Computed values

Q: What does r²SCAN+U give for UZn2KCl8 in R-3, No. 148?
A: The calculated smallest direct gap is 2.51 eV and the calculated band-gap energy (incl. SOC) is 2.25 eV.

Q: What does HSE give for V2Lu2O7 in C2/m, No. 12?
A: The calculated smallest direct gap is 1.39 eV.